Simulation summary

Q: What does DFT-r2SCAN give for orthorhombic Fe₂Mn₂O₅ (space group #63)?
A: The total magnetic moment is 0.00 μB per formula unit.

Task: estimate the DFT-r2SCAN result for tetragonal SnOsSc₂ (space group #123).
Answer: net moment per formula unit 0.00 μB